Simulation summary

With r²SCAN, we obtain for La2Cu3Zn5 [Ibam] an electrons per atom (filled shells, Zn 3d) of 10 and a band centre from the Fermi level (filled shells, Zn 3d) of -7.37 eV. Calculations on CaMg2Zn6 [P6/mmm] with r²SCAN yield an electrons per atom (filled shells, Zn 3d) of 10 and a band centre from the Fermi level (filled shells, Zn 3d) of -7.55 eV.